Computed values

Crystal & Symmetry & Case & Method & Remark & Result \\
\hline
Cl$_{5}$Dy$_{3}$O$_{6}$Si$_{2}$ & C2/m & - & r2SCAN & - & elastic tensor component C$_{44}$ 18.0 GPa; elastic tensor component C$_{55}$ 41.9 GPa; elastic tensor component C$_{66}$ 16.3 GPa; elastic tensor component C$_{15}$ -1.1 GPa; elastic tensor component C$_{25}$ -2.3 GPa; elastic tensor component C$_{35}$ 0.8 GPa \\
AgIn$_{5}$Te$_{8}$ & P$\bar{4}$2m & - & r2SCAN+rVV10 & - & electric field gradient V$_{zz}$ at Ag -0.193 ×10²¹ V/m²; asymmetry parameter of the electric field gradient at Ag 0.00 \\
Ba2Pt5Ga4 & Fmmm & - & r2SCAN & - & reflectance (λ = 450 nm) 44 %; reflectance (λ = 550 nm) 56 %; reflectance (λ = 633 nm) 60 %; reflectance (λ = 650 nm) 60 % \\
BaGd$_{7}$HO$_{15}$Sc$_{8}$ & Cm & - & r2SCAN & the magnetic order is undecided & magnetic moment per atom 0.22 μB/atom \\
Nb$_{2}$O$_{6}$W & P4$_{2}$/mnm & - & r2SCAN, from the optical spectrum & - & free-carrier plasma frequency ω$_{p}$ 3.94 eV \\
KTl2LuF6 & I4/m & - & r2SCAN & - & formation energy relative to the convex hull 37 meV atom⁻¹; cohesion energy 4.56 eV/atom; density 6.45 g cm⁻³; formation energy with SOC -3.057 eV/atom \\
monoclinic Ga$_{2}$O$_{3}$ & - & Fe-S pair (FeGa–SO) & PBE0 & Fe_Ga–S_O(+5) may not be converged; the host may rearrange around Fe_Ga–S_O(+5); S_O(+4) may not be converged; the host may rearrange around S_O(+4) & binding energy (energy released on pairing) for (Fe$_{\mathrm{Ga}}$–S$_{\mathrm{O}}$)$^{5+}$ formed from Fe$_{\mathrm{Ga}}^{1+}$ + S$_{\mathrm{O}}^{4+}$ 0.25 eV \\
C$_{3}$S$_{3}$Ta$_{4}$V$_{2}$ & C2/c & - & r2SCAN & - & V spin moment magnitude (with SOC) 1.20 μ_B \\